First-principles data

When LiTiIrSn [F$\bar{4}$3m, cubic] (same cell size and shape as LiHfIrSn) is calculated with PET-OMat-S (machine-learned potential), the bulk modulus is 106 GPa.

When CaPdAl [Pbcm, orthorhombic] is calculated with r²SCAN, the bulk modulus is 68 GPa.

When ScMnPt6 [P4/mmm] is calculated with r²SCAN, the bulk modulus is 222 GPa.

When TaRu$_{6}$Ga$_{5}$ [Cmmm, orthorhombic] is calculated with r²SCAN, the bulk modulus is 238 GPa.

When Sn2S2SeTe [P3m1] is calculated with rVV10, the bulk modulus is 34 GPa.

We ran r²SCAN on CoMn$_{4}$FeN$_{4}$ [Cmmm, orthorhombic] and found that its bulk modulus is 146 GPa.

We ran r²SCAN on Mn$_{4}$BiSb$_{3}$ [Pmm2, orthorhombic] and found that its bulk modulus is 52 GPa.

We ran r²SCAN on Zr$_{3}$Pd$_{4}$Bi$_{4}$ [I$\bar{4}$2m, tetragonal] and found that its bulk modulus is 100 GPa.

We ran r²SCAN+rVV10 on Sc$_{3}$Te$_{4}$ [R$\bar{3}$m, rhombohedral] and found that its bulk modulus is 36 GPa.

When YNbN2 [P63/mmc] is calculated with HISS, the bulk modulus is 269 GPa.

When ScZr3Pd4 [I4/mmm] is calculated with r²SCAN, the bulk modulus is 137 GPa.

We ran r²SCAN on Y$_{6}$ZrN$_{7}$ [R$\bar{3}$, rhombohedral] and found that its bulk modulus is 182 GPa.